DFT results

Crystal  Symmetry  Method  Remark  Result
orthorhombic NSr₂Tl  Cmcm  r2SCAN+rVV10  -  free-carrier plasma frequency along the direction where it is highest 3.89 eV; largest minus smallest principal plasma frequency 3.07 eV
hexagonal KSb₄SnTa₃  P6/mmm  r2SCAN+rVV10  -  calculated bandgap energy 0.00 eV
triclinic As₂F₂GeO₄  P1̄  PBE  -  calculated density 3.09 g/cm^3; cohesive energy of the solid 4.33 eV atom⁻¹
PrBiO3  Pnma  r2SCAN  without LO-TO splitting  highest optical phonon frequency at Γ 541 1/cm